First-principles data

Crystal  Symmetry  Functional  Total magnetic moment [μB/formula unit]
LiAlSiO4  C2221  r2SCAN  0.00
SrVF4  C2/c  r2SCAN+U  0.00